First-principles data

Crystal; Space group; Case; Method; Energy of cleavage [J/m^2]
Ti₂CTe₂; I4/mmm; 2D sheet, thickness of 3 layers; r²SCAN+rVV10; 0.38
NbSSe; R3m; 2D sheet, thickness of 2 layers; PBE+D3(BJ); 0.61